1. TbTe(100)/Rh(100) interface: r2SCAN+rVV10 work of separation 2.92 J/m², shortest distance across 2.58 Å, contact potential -1.66 eV
2. HfZr2C3 (I4/mmm), B substituting for C (next to 4 Hf and 2 Zr), 1 in 15: SevenNet-0 (machine-learned potential) substitution energy 1.00 eV
3. Sr2Cu(AsO4)2 (C2/m): HSE calculated band gap 4.22 eV
4. Ag2Au9Ge (P4/mmm): r²SCAN reflectance (450 nm) 54 %, reflectance (550 nm) 68 %, reflectance (633 nm) 75 %, reflectance (650 nm) 75 %